compound	symmetry	functional	magnetic moment [μB per atom]
MnHgSeTe	Cm	r2SCAN meta-GGA	0.0
Y₃InCN	P6₃mc	r2SCAN meta-GGA	0.0